{"compound": "VTaSi4", "space_group": "P2, monoclinic", "method": "DFT-r2SCAN", "Ta 5d partial density of states at the Fermi level per eV per Ta atom": 0.67, "V 3d partial density of states at the Fermi level per eV per V atom": 1.25, "Si 3p partial density of states at the Fermi level per eV per Si atom": 0.10}
{"compound": "Y2MgCu16", "space_group": "R3m", "method": "DFT-r2SCAN", "Y 4d partial density of states at the Fermi level per eV per Y atom": 1.08, "Cu 3d partial density of states at the Fermi level per eV per Cu atom": 0.12}
{"compound": "rocksalt LaSb", "method": "r2SCAN+rVV10", "La 5d partial density of states at the Fermi level per eV per La atom": 0.059, "La 4f partial density of states at the Fermi level per eV per La atom": 0.018, "Sb 5s partial density of states at the Fermi level per eV per Sb atom": 0.00, "Sb 5p partial density of states at the Fermi level per eV per Sb atom": 0.064}
{"compound": "Mg9LaSr2", "space_group": "R-3m, rhombohedral", "method": "DFT-r2SCAN", "Sr 4d partial density of states at the Fermi level per eV per Sr atom": 1.11, "La 5d partial density of states at the Fermi level per eV per La atom": 1.51, "La 4f partial density of states at the Fermi level per eV per La atom": 0.14}
{"compound": "Mn5TaTi4", "space_group": "P4/mmm, tetragonal", "method": "DFT-r2SCAN", "Ti 3d partial density of states at the Fermi level per eV per Ti atom": 0.57, "Ta 5d partial density of states at the Fermi level per eV per Ta atom": 0.18, "Mn 3d partial density of states at the Fermi level per eV per Mn atom": 0.68}
{"compound": "Ir2La6AsSe3", "space_group": "C2/m, monoclinic", "method": "r2SCAN+rVV10", "La 5d partial density of states at the Fermi level per eV per La atom": 0.54, "La 4f partial density of states at the Fermi level per eV per La atom": 0.056, "Ir 5d partial density of states at the Fermi level per eV per Ir atom": 0.067, "As 4s partial density of states at the Fermi level per eV per As atom": 0.002, "As 4p partial density of states at the Fermi level per eV per As atom": 0.043, "Se 4p partial density of states at the Fermi level per eV per Se atom": 0.095}
{"compound": "Ga2AgLa", "space_group": "Pnma, orthorhombic", "method": "DFT-r2SCAN", "La 5d partial density of states at the Fermi level per eV per La atom": 0.17, "La 4f partial density of states at the Fermi level per eV per La atom": 0.029, "Ag 4d partial density of states at the Fermi level per eV per Ag atom": 0.009, "Ga 4s partial density of states at the Fermi level per eV per Ga atom": 0.017, "Ga 4p partial density of states at the Fermi level per eV per Ga atom": 0.057}
{"compound": "HfSc", "space_group": "R-3m, rhombohedral", "method": "DFT-r2SCAN", "Sc 3d partial density of states at the Fermi level per eV per Sc atom": 0.80, "Hf 5d partial density of states at the Fermi level per eV per Hf atom": 0.98}
{"compound": "Ba4CrNb3O12", "space_group": "Im-3m", "method": "r2SCAN+U", "Ba 5d partial density of states at the Fermi level per eV per Ba atom": 0.028, "Cr 3d partial density of states at the Fermi level per eV per Cr atom": 0.087, "Nb 4d partial density of states at the Fermi level per eV per Nb atom": 0.94, "O 2p partial density of states at the Fermi level per eV per O atom": 0.062}
{"compound": "ordered Mg0.5Zn2.5Ag2", "space_group": "P4/mmm, tetragonal", "method": "DFT-r2SCAN", "Ag 4d partial density of states at the Fermi level per eV per Ag atom": 0.031, "Zn 3d partial density of states at the Fermi level per eV per Zn atom": 0.004}
{"compound": "Zn2Ni4Ca3", "space_group": "C2/m, monoclinic", "method": "DFT-r2SCAN", "Ca 3d partial density of states at the Fermi level per eV per Ca atom": 0.26, "Ni 3d partial density of states at the Fermi level per eV per Ni atom": 0.48, "Zn 3d partial density of states at the Fermi level per eV per Zn atom": 0.013}
{"compound": "IrFeSc", "space_group": "Imma, orthorhombic", "method": "DFT-r2SCAN", "Sc 3d partial density of states at the Fermi level per eV per Sc atom": 0.39, "Fe 3d partial density of states at the Fermi level per eV per Fe atom": 0.51, "Ir 5d partial density of states at the Fermi level per eV per Ir atom": 0.40}
{"compound": "ZnCo5La12", "space_group": "Immm, orthorhombic", "method": "DFT-r2SCAN", "La 5d partial density of states at the Fermi level per eV per La atom": 0.64, "La 4f partial density of states at the Fermi level per eV per La atom": 0.069, "Co 3d partial density of states at the Fermi level per eV per Co atom": 0.36, "Zn 3d partial density of states at the Fermi level per eV per Zn atom": 0.005}
{"compound": "Ca2GaBiAs", "space_group": "P21/m", "method": "r2SCAN+rVV10", "As 4p partial density of states at the Fermi level per eV per As atom": 0.24}
{"compound": "AuGe3Te4", "space_group": "Amm2, orthorhombic", "method": "r2SCAN+rVV10", "Au 5d partial density of states at the Fermi level per eV per Au atom": 0.22, "Ge 4s partial density of states at the Fermi level per eV per Ge atom": 0.10, "Ge 4p partial density of states at the Fermi level per eV per Ge atom": 0.13, "Te 5s partial density of states at the Fermi level per eV per Te atom": 0.017, "Te 5p partial density of states at the Fermi level per eV per Te atom": 0.36}
{"compound": "Ag5Ni2La4", "space_group": "P2/m, monoclinic", "method": "DFT-r2SCAN", "La 5d partial density of states at the Fermi level per eV per La atom": 1.15, "La 4f partial density of states at the Fermi level per eV per La atom": 0.11, "Ni 3d partial density of states at the Fermi level per eV per Ni atom": 0.39, "Ag 4d partial density of states at the Fermi level per eV per Ag atom": 0.043}
{"compound": "MnGeO", "space_group": "Pmn21, orthorhombic", "method": "DFT-r2SCAN", "Mn 3d partial density of states at the Fermi level per eV per Mn atom": 0.18, "Ge 4s partial density of states at the Fermi level per eV per Ge atom": 0.055, "Ge 4p partial density of states at the Fermi level per eV per Ge atom": 0.21, "O 2p partial density of states at the Fermi level per eV per O atom": 0.056}
{"compound": "Ag5Cu2", "space_group": "C2/m, monoclinic", "method": "DFT-r2SCAN", "Cu 3d partial density of states at the Fermi level per eV per Cu atom": 0.088, "Ag 4d partial density of states at the Fermi level per eV per Ag atom": 0.041}
{"compound": "NbVGeC", "space_group": "P-3m1", "method": "DFT-r2SCAN", "Nb 4d partial density of states at the Fermi level per eV per Nb atom": 0.57, "V 3d partial density of states at the Fermi level per eV per V atom": 1.05, "Ge 4s partial density of states at the Fermi level per eV per Ge atom": 0.039, "Ge 4p partial density of states at the Fermi level per eV per Ge atom": 0.22, "C 2p partial density of states at the Fermi level per eV per C atom": 0.088}
{"compound": "InHg2Cl", "space_group": "Cmcm, orthorhombic", "method": "r2SCAN+rVV10", "Hg 5d partial density of states at the Fermi level per eV per Hg atom": 0.003, "In 5s partial density of states at the Fermi level per eV per In atom": 0.019, "In 5p partial density of states at the Fermi level per eV per In atom": 0.075, "Cl 3p partial density of states at the Fermi level per eV per Cl atom": 0.021}
{"compound": "HfGeSe", "space_group": "P4/nmm, tetragonal", "method": "DFT-r2SCAN", "Hf 5d partial density of states at the Fermi level per eV per Hf atom": 0.22, "Ge 4s partial density of states at the Fermi level per eV per Ge atom": 0.013, "Ge 4p partial density of states at the Fermi level per eV per Ge atom": 0.054, "Se 4p partial density of states at the Fermi level per eV per Se atom": 0.031}
{"compound": "ZnPd2Y", "space_group": "Pmmn, orthorhombic", "method": "DFT-r2SCAN", "Y 4d partial density of states at the Fermi level per eV per Y atom": 0.64, "Pd 4d partial density of states at the Fermi level per eV per Pd atom": 0.12, "Zn 3d partial density of states at the Fermi level per eV per Zn atom": 0.008}
{"compound": "Ga4Rh5Sr2", "space_group": "Fmmm, orthorhombic", "method": "DFT-r2SCAN", "Sr 4d partial density of states at the Fermi level per eV per Sr atom": 0.19, "Rh 4d partial density of states at the Fermi level per eV per Rh atom": 0.54, "Ga 4s partial density of states at the Fermi level per eV per Ga atom": 0.042, "Ga 4p partial density of states at the Fermi level per eV per Ga atom": 0.38}
{"compound": "Zr3GeTe3", "space_group": "I4132, cubic", "method": "r2SCAN+rVV10", "Zr 4d partial density of states at the Fermi level per eV per Zr atom": 0.74, "Ge 4s partial density of states at the Fermi level per eV per Ge atom": 0.002, "Ge 4p partial density of states at the Fermi level per eV per Ge atom": 0.027, "Te 5s partial density of states at the Fermi level per eV per Te atom": 0.002, "Te 5p partial density of states at the Fermi level per eV per Te atom": 0.13}
{"compound": "Rh2HfMg", "space_group": "Fm-3m, cubic", "method": "DFT-r2SCAN", "Hf 5d partial density of states at the Fermi level per eV per Hf atom": 0.33, "Rh 4d partial density of states at the Fermi level per eV per Rh atom": 0.13}
{"compound": "Fe4MgB4", "space_group": "P42/n, tetragonal", "method": "DFT-r2SCAN", "Fe 3d partial density of states at the Fermi level per eV per Fe atom": 0.35, "B 2p partial density of states at the Fermi level per eV per B atom": 0.059}
{"compound": "Pt4La2Ca3", "space_group": "P21/c, monoclinic", "method": "DFT-r2SCAN", "Ca 3d partial density of states at the Fermi level per eV per Ca atom": 0.19, "La 5d partial density of states at the Fermi level per eV per La atom": 0.55, "La 4f partial density of states at the Fermi level per eV per La atom": 0.052, "Pt 5d partial density of states at the Fermi level per eV per Pt atom": 0.076}
{"compound": "Sn2Co2Hf", "space_group": "Pmmn, orthorhombic", "method": "DFT-r2SCAN", "Hf 5d partial density of states at the Fermi level per eV per Hf atom": 0.27, "Co 3d partial density of states at the Fermi level per eV per Co atom": 0.32, "Sn 5s partial density of states at the Fermi level per eV per Sn atom": 0.018, "Sn 5p partial density of states at the Fermi level per eV per Sn atom": 0.16}
{"compound": "MgAgGa2", "space_group": "I4/mmm", "method": "DFT-r2SCAN", "Ag 4d partial density of states at the Fermi level per eV per Ag atom": 0.048, "Ga 4s partial density of states at the Fermi level per eV per Ga atom": 0.10, "Ga 4p partial density of states at the Fermi level per eV per Ga atom": 0.34}
{"compound": "YIrZn11", "space_group": "C2/m", "method": "DFT-r2SCAN", "Y 4d partial density of states at the Fermi level per eV per Y atom": 0.93, "Ir 5d partial density of states at the Fermi level per eV per Ir atom": 0.58, "Zn 3d partial density of states at the Fermi level per eV per Zn atom": 0.009}
{"compound": "V5Ti", "space_group": "P-1, triclinic", "method": "DFT-r2SCAN", "Ti 3d partial density of states at the Fermi level per eV per Ti atom": 0.89, "V 3d partial density of states at the Fermi level per eV per V atom": 0.87}
{"compound": "Ca2LaPt", "space_group": "Pnma", "method": "DFT-r2SCAN", "Ca 3d partial density of states at the Fermi level per eV per Ca atom": 0.49, "La 5d partial density of states at the Fermi level per eV per La atom": 1.60, "La 4f partial density of states at the Fermi level per eV per La atom": 0.088, "Pt 5d partial density of states at the Fermi level per eV per Pt atom": 0.12}